Sc2GaAl (space group Cmmm) by MACE-MPA-0 (machine-learned potential) → volume of the unit cell (8 atoms) 153.2 Å³
Cs3TlCl4 (space group I4/mmm) by r²SCAN → unit cell volume (16 atoms) 648.1 Å³, volume per atom 40.50 Å³
Ni2Ge2STe3 (space group R3m, no. 160) by N12 → volume of the unit cell (hexagonal axes, 24 atoms) 518.0 Å³
Li4SiO4 (space group I-42m, no. 121) by r²SCAN → cell volume 165.2 Å³, number of atoms in the cell 18
Cs2TaSbO6 (space group Imma, no. 74) by r²SCAN → cell volume (40 atoms) 636.8 Å³
BaCaF4 (space group Pnma, no. 62) by r²SCAN → volume of the unit cell 355.0 Å³, number of formula units Z 4, volume per atom 14.79 Å³
SmPtSn (space group P-62m) by r²SCAN → volume of the unit cell 201.4 Å³, number of formula units Z 3
BaAcBiO4 (space group Imma, no. 74) by r²SCAN → cell volume V (28 atoms) 584.1 Å³, volume per atom 20.86 Å³
CsCl-type TiTc by r²SCAN → unit-cell volume 29.52 Å³, number of formula units Z 1
SrPb2O2Br2 (space group C2/m, no. 12) by r2SCAN+rVV10 → unit cell volume (14 atoms) 354.2 Å³
Ga4Se2Te3S (space group P1) by GGA-PBEsol → conventional cell volume (10 atoms) 272.6 Å³
Sr2OsC2 (space group Pnma, no. 62) by GGA-PBEsol → unit-cell volume (Z = 4) 395.6 Å³
CaBe11Se12 (space group P-31m, no. 162) by r2SCANh → volume of the conventional unit cell (Z = 1) 391.7 Å³, volume per atom 16.32 Å³
ilmenite-type SnMnO3 (space group R-3) by PET-OMat-S (machine-learned potential) → cell volume (hexagonal axes) 377.9 Å³, number of atoms in the cell 30
KZn2Ga2 (space group P4/nmm, no. 129) by SevenNet-l3i5 (machine-learned potential) → volume of the unit cell (10 atoms) 226.0 Å³, volume per atom 22.60 Å³
rock-salt HfN (space group Fm-3m, no. 225) by GGA-PBE → unit cell volume (8 atoms) 93.25 Å³
BaCu (space group Cmcm) by rev-vdW-DF2 → volume of the unit cell (Z = 4) 254.3 Å³
delafossite LaCuO2 (space group R-3m) by revPBE+D3(BJ)+U → volume of the unit cell (hexagonal axes, 12 atoms) 215.1 Å³, volume per atom 17.93 Å³
Li23N8H (space group Pmn2_1, no. 31) by HSE → unit cell volume 537.6 Å³, number of atoms in the cell 64
Fr2PdF6 (space group Fm-3m, no. 225) by r²SCAN → unit cell volume 772.7 Å³, number of atoms in the cell 36
Na2YScTe4 (space group P2/m, no. 10) by GGA-PBEsol → unit cell volume (Z = 1) 235.4 Å³, volume per atom 29.42 Å³
Cd2SiO4 (space group Pbam, no. 55) by GGA-PBEsol → volume of the unit cell (14 atoms) 151.9 Å³
BiIn2GaS6 (space group P21/m) by r2SCAN+rVV10 → volume of the unit cell (20 atoms) 465.4 Å³
Cs2Au (space group R-3m, no. 166) by r2SCAN+rVV10 → cell volume (hexagonal axes) 580.8 Å³, number of formula units Z 3